Q: What does rVV10 give for Rb2CuCl4 in Cmce?
A: The volume of the unit cell is 788.2 Å³ and the number of atoms in the cell is 28.

Q: What does LAK give for B2NP in I-42d?
A: The unit cell volume (Z = 4) is 139.7 Å³.

Q: What does r2SCAN+rVV10 give for trigonal Cl6 Cs2 Ir1 Li1 in P-3m1, No. 164?
A: The unit cell volume is 260.8 Å³, the number of formula units Z is 1 and the volume per atom is 26.08 Å³.

Q: What does PET-OMat-S (machine-learned potential) give for tetragonal Ag2 Mg1 Sc1 in P4/mmm, No. 123?
A: The conventional cell volume is 78.36 Å³ and the number of atoms in the cell is 4.

Task: estimate the PET-MAD-S 1.6 (machine-learned potential) result for tetragonal F2 Nb1 S1 in P4/mmm, No. 123.
Answer: unit-cell volume 78.07 Å³ and number of formula units Z 1

Q: What does r2SCAN meta-GGA give for Ta7Nb2Pd in P-1?
A: The unit cell volume (Z = 1) is 176.6 Å³.

Q: What does DFT (PBE) give for tetragonal Al1 O6 Sn2 Ta1 in P4/mmm, No. 123?
A: The unit cell volume (Z = 1) is 123.4 Å³.

Task: estimate the r2SCAN+rVV10 result for orthorhombic C2 N4 Sr1 Zn1 in Pnma, No. 62.
Answer: conventional cell volume 458.2 Å³ and number of formula units Z 4